Simulation summary

formula; space group; system; functional; remark; result
HfZrO4; Pc; Al migration by the interstitial mechanism, ordered ferroelectric, charge +3; DFT-r2SCAN; -; "migration energy barrier along the [1 0 0] direction 2.22 eV; activation barrier for migration along the (0 1 0) plane (upper bound) 2.87 eV; upper bound to the energy barrier for migration in three dimensions 3.85 eV"
gamma-SeO₂; -; -; r²SCAN+rVV10; -; "dν/dP of the highest-wavenumber mode -2.6 cm-1/GPa; mode Grüneisen parameter of the highest-frequency phonon -0.08; lowest mode Grüneisen constant from 50 cm-1 upwards -0.12; bulk modulus of elasticity 27 GPa"
Ac2Te2S; Cmc21; -; DFT-r2SCAN; -; electronic band gap at the r2SCAN level without SOC 1.79 eV
CrTa₂SeS₅; Cm, no. 8; -; r²SCAN+rVV10; -; "unsigned quadrupole coupling constant (QCC) of Ta 1753 MHz; maximum tantalum nuclear quadrupole resonance (NQR) frequency 374 MHz; EFG V_zz (Se) 14.2 ×10²¹ V/m²; asymmetry parameter η of the Se EFG tensor 0.33"
cubic MgO(100)/cubic Dy₂O₃(110) heterointerface; -; -; r²SCAN+rVV10 with HSE06 band edges; 4f levels left out; "valence band lineup (MgO measured from Dy₂O₃) -0.0318 eV; conduction band lineup (MgO measured from Dy₂O₃) 1.17 eV"
β-AgBiSe₂; -; vanadium-on-Bi substitution; r²SCAN with HSE06 band edges; -; "ZPL (h⁺ capture at q = -1) 0.40 eV; relaxation energy E_rel (hole capture, initial charge -1) 0.15 eV; average phonon energy for hole capture in charge state -1 15 meV; lower limit on the Huang–Rhys factor for hole capture by a center of charge -1 9.6; classical barrier ΔE_b for non-radiative hole capture in the -1 charge state 0.10 eV; E_em (radiative h⁺ capture, initial charge -1) 0.25 eV"
YPt₂ZnGa; I4̄m2, no. 119; -; DFT-r2SCAN; -; "mean Bader charge on yttrium atoms 1.87 e; mean Bader charge on platinum atoms -1.43 e; mean Bader charge on zinc atoms 0.43 e; mean Bader charge on gallium atoms 0.55 e"
double perovskite Ba₂ScNbO₆; -; at 300 K; DFT-r2SCAN; -; "frequency at which the normalised accumulated lattice thermal conductivity for 100 nm crystallites reaches 50% 154 cm-1; frequency at which the normalised accumulated lattice thermal conductivity for 100 nm crystallites reaches 90% 314 cm-1"
BaLa₂Se₄; Cmcm, no. 63; at 300 K; r²SCAN+rVV10; -; "median mean free path of heat carriers 6.6 nm; median v_g of heat-carrying phonons 1.6 km/s; median relaxation time of heat-carrying phonons 4.4 ps"
CsCd(NO₂)₃; R3, no. 146; conduction electrons; HSE06 + spin-orbit coupling; The electrons are so heavy that they may hop rather than move in bands, which the calculation assumes; "absolute Seebeck coefficient S(T = 900 K) at doping level N = 1e+18 cm⁻³ -897 uV/K; absolute Seebeck coefficient S(T = 900 K) at doping level N = 1e+19 cm⁻³ -698 uV/K; absolute Seebeck coefficient S(T = 900 K) at doping level N = 1e+20 cm⁻³ -500 uV/K; absolute Seebeck coefficient S(T = 900 K) at doping level N = 1e+21 cm⁻³ -300 uV/K"
CaPd6Bi; P4/mmm; -; DFT-r2SCAN; -; "hyperbolic bandwidth 0.00 eV; average imaginary part of the interband relative permittivity (800–2500 nm) 33"
AuCuIn₂Bi₄; P3m1, no. 156; +1% biaxial strain in the (0001) plane; DFT-r2SCAN; -; average volume per atom 27.7 Å³ per atom
TiNb₄Sn; Cmmm, no. 65; -; DFT-r2SCAN; -; "Nb–Nb nearest-neighbor distance 2.85 angstrom; d_NN(Ti–Nb) 2.87 angstrom; d_NN(Ti–Sn) 2.88 angstrom"
LuInC₃N₆; R3c, no. 161; -; DFT-r2SCAN; -; ΔH_f -0.51 eV per atom
hexagonal WSe₂(0001)/orthorhombic BaTiO₃(100); -; -; r²SCAN+rVV10; -; "work per unit area to separate the interface into two free surfaces 0.508 J/m^2; shortest nearest-neighbor distance across the interface 2.94 angstrom; interface dipole potential -0.372 eV"
HfO₂; -; diffusion of interstitial B, polar orthorhombic, triply positive; RPA+ on r²SCAN's orbitals; this method missed its lab check; diffusion barrier along [0 0 1] 0.68 eV
InSbTe2; R3m; -; HSE06 + spin-orbit coupling; -; "undoped electrical conductivity over relaxation time along the a axis at 300 K 7.5 ×10¹⁸ per Ω m s; undoped electrical conductivity over relaxation time along the a axis at 600 K 12 ×10¹⁸ per Ω m s; undoped electrical conductivity over relaxation time along the a axis at 900 K 18 ×10¹⁸ per Ω m s; intrinsic electrical conductivity in the c direction divided by the relaxation time at 300 K 8.2 ×10¹⁸ per Ω m s; intrinsic electrical conductivity in the c direction divided by the relaxation time at 600 K 14 ×10¹⁸ per Ω m s; intrinsic electrical conductivity in the c direction divided by the relaxation time at 900 K 23 ×10¹⁸ per Ω m s"
Hf₃TiSn₈; P422, no. 89; -; PET-OMat-S (machine-learned potential); doubtful: the cell and its end members may not have kept one structure; enthalpy of mixing ΔH_mix from the I4/mcm end members HfSn₂ and TiSn₂ 3.604 meV atom⁻¹
BaMg2Se3; Immm; holes; r²SCAN + spin-orbit coupling; -; "absolute Seebeck coefficient S(T = 600 K) at doping level N = 1e+18 cm⁻³ 518 uV/K; absolute Seebeck coefficient S(T = 600 K) at doping level N = 1e+19 cm⁻³ 323 uV/K; absolute Seebeck coefficient S(T = 600 K) at doping level N = 1e+20 cm⁻³ 158 uV/K; absolute Seebeck coefficient S(T = 600 K) at doping level N = 1e+21 cm⁻³ 120 uV/K"
Mg₀.₆Hf₀.₄O₁.₄ gate dielectric on InGaAs₂; -; -; r²SCAN with hybrid band edges; "a learned potential made the glass; this method failed its lab check"; "conduction band lineup (Mg₀.₆Hf₀.₄O₁.₄ measured from InGaAs₂) 2.849 eV; valence band lineup (InGaAs₂ measured from Mg₀.₆Hf₀.₄O₁.₄) 2.843 eV"
Cu₂SiSe₂S; Cmc2₁, no. 36; -; DFT-r2SCAN; -; occupied S 3p band center relative to the valence band maximum -5.47 eV
HfPt; P6₃/mmc, no. 194; -; DFT-r2SCAN; -; "mass per unit volume 15.36 g/cm^3; signed distance to the hull of all other phases (positive above) 243 meV atom⁻¹; crystal binding energy relative to isolated atoms 7.00 eV per atom; N(E_F) 0.65 per eV per atom"
L-Mg₂NF; -; -; G0W0 with the Bethe-Salpeter equation (from r²SCAN); estimated for the indirect exciton, with the direct one at 4.43 eV; theoretical optical energy gap from BSE on top of G0W0 4.33 eV
NbAuAl; P6₃/mmc, no. 194; -; DFT-PBEsol; without LO-TO splitting; highest Γ-point phonon frequency 332 cm-1